Computed values

Within r2SCAN+rVV10 shifted to the HSE06 gap, Ag₂CdS₂Se₂Sn in Fmm2 is found to have a refractive index in the long-wavelength limit of 2.71, a high-frequency dielectric constant ε∞ of 7.33, an optical constant n at 589 nm of 2.82, a long-wavelength birefringence of 0.093, a Δn(589 nm) of 0.287 and a direct absorption edge (α = 1 μm⁻¹) of 0.97 eV.
Within r2SCAN shifted to the HSE06 gap, BaFPt in R-3m is found to have a refractive index in the long-wavelength limit of 3.11, a high-frequency dielectric constant ε∞ of 9.66, an optical constant n at 589 nm of 4.36, a long-wavelength birefringence of 1.198, a Δn(589 nm) of 2.702 and a direct absorption edge (α = 1 μm⁻¹) of 1.58 eV.
KPo₂Rb₃ in P-4m2 was studied in r2SCAN shifted to the HSE06 gap with spin–orbit coupling, where its refractive index in the long-wavelength limit equals 2.01, its high-frequency dielectric constant ε∞ equals 4.05, its optical constant n at 589 nm equals 2.31, its long-wavelength birefringence equals 0.000, its Δn(589 nm) equals 0.001 and its direct absorption edge (α = 1 μm⁻¹) equals 1.84 eV.
CrI₆U in C2/m was studied in r2SCAN+U+rVV10 shifted to the HSE06 gap, where its refractive index in the long-wavelength limit equals 2.29, its high-frequency dielectric constant ε∞ equals 5.23, its optical constant n at 589 nm equals 2.02, its long-wavelength birefringence equals 0.518, its Δn(589 nm) equals 0.886 and its direct absorption edge (α = 1 μm⁻¹) equals 1.60 eV.
Br₅Cl₂K₃Mn₂ in I4/mmm was studied in r2SCAN+U+rVV10 shifted to the HSE06 gap, where its refractive index in the long-wavelength limit equals 1.76, its high-frequency dielectric constant ε∞ equals 3.11, its optical constant n at 589 nm equals 1.80, its long-wavelength birefringence equals 0.020, its Δn(589 nm) equals 0.024 and its Abbe number equals 29.
Within r2SCAN shifted to the HSE06 gap, GdO₃Ru perovskite is found to have a refractive index in the long-wavelength limit of 2.97, a high-frequency dielectric constant ε∞ of 8.83, an optical constant n at 589 nm of 3.50, a long-wavelength birefringence of 0.175, a Δn(589 nm) of 0.485 and a direct absorption edge (α = 1 μm⁻¹) of 1.79 eV.
In₂MgSe₄ in Fd-3m was studied in r2SCAN+rVV10 shifted to the HSE06 gap, where its refractive index in the long-wavelength limit equals 2.63, its high-frequency dielectric constant ε∞ equals 6.91, its optical constant n at 589 nm equals 2.91, its direct absorption edge (α = 1 μm⁻¹) equals 2.26 eV, its theoretical absorption onset relative to the band gap equals 0.43 eV and its direct absorption edge (α = 10 μm⁻¹) equals 3.21 eV.
K3Ho(PO4)2 in P21/m was studied in r2SCAN shifted to the HSE06 gap, where its refractive index in the long-wavelength limit equals 1.64, its high-frequency dielectric constant ε∞ equals 2.68, its optical constant n at 589 nm equals 1.65, its long-wavelength birefringence equals 0.013, its Δn(589 nm) equals 0.013 and its Abbe number equals 73.
AsSr in Pbca was studied in r2SCAN+rVV10 shifted to the HSE06 gap, where its refractive index in the long-wavelength limit equals 2.89, its high-frequency dielectric constant ε∞ equals 8.36, its optical constant n at 589 nm equals 3.73, its long-wavelength birefringence equals 0.379, its Δn(589 nm) equals 1.071 and its direct absorption edge (α = 1 μm⁻¹) equals 1.41 eV.
Within r2SCAN+rVV10 shifted to the HSE06 gap, BrI₄Tl₅ in Immm is found to have a refractive index in the long-wavelength limit of 2.36, a high-frequency dielectric constant ε∞ of 5.59, an optical constant n at 589 nm of 2.55, a long-wavelength birefringence of 0.004, a Δn(589 nm) of 0.006 and a direct absorption edge (α = 1 μm⁻¹) of 2.66 eV.
PtC₁₀N₂H₁₀Cl₄ in C2/m was studied in r2SCAN+rVV10 shifted to the HSE06 gap, where its refractive index in the long-wavelength limit equals 1.95, its high-frequency dielectric constant ε∞ equals 3.78, its optical constant n at 589 nm equals 2.07, its long-wavelength birefringence equals 0.432, its Δn(589 nm) equals 0.487 and its direct absorption edge (α = 1 μm⁻¹) equals 2.05 eV.
AgCrHfS₄ in Imma was studied in r2SCAN shifted to the HSE06 gap, where its refractive index in the long-wavelength limit equals 2.87, its high-frequency dielectric constant ε∞ equals 8.26, its optical constant n at 589 nm equals 3.36, its long-wavelength birefringence equals 0.045, its Δn(589 nm) equals 0.162 and its direct absorption edge (α = 1 μm⁻¹) equals 1.75 eV.
Within r2SCAN+U shifted to the HSE06 gap, Ce₂Cl₇Na₂ in Imm2 is found to have a refractive index in the long-wavelength limit of 2.08, a high-frequency dielectric constant ε∞ of 4.32, a long-wavelength birefringence of 0.521, a Δn(589 nm) of 1.126, a direct absorption edge (α = 1 μm⁻¹) of 1.52 eV and a theoretical absorption onset relative to the band gap of 0.50 eV.
Within r2SCAN shifted to the HSE06 gap, AlGa₃N₄ in P-43m is found to have a refractive index in the long-wavelength limit of 2.17, a high-frequency dielectric constant ε∞ of 4.72, an optical constant n at 589 nm of 2.23, an Abbe number of 27, a direct absorption edge (α = 1 μm⁻¹) of 3.64 eV and a theoretical absorption onset relative to the band gap of 0.01 eV.
Within r2SCAN+rVV10 shifted to the HSE06 gap, BaPu₂Se₄ in Cmcm is found to have a refractive index in the long-wavelength limit of 2.57, a high-frequency dielectric constant ε∞ of 6.58, an optical constant n at 589 nm of 2.94, a long-wavelength birefringence of 0.132, a Δn(589 nm) of 0.438 and a direct absorption edge (α = 1 μm⁻¹) of 1.76 eV.
Within r2SCAN shifted to the HSE06 gap, Cu₂O₅V in Pnnm is found to have a refractive index in the long-wavelength limit of 2.83, a high-frequency dielectric constant ε∞ of 8.01, an optical constant n at 589 nm of 3.23, a long-wavelength birefringence of 0.811, a Δn(589 nm) of 1.074 and a direct absorption edge (α = 1 μm⁻¹) of 1.63 eV.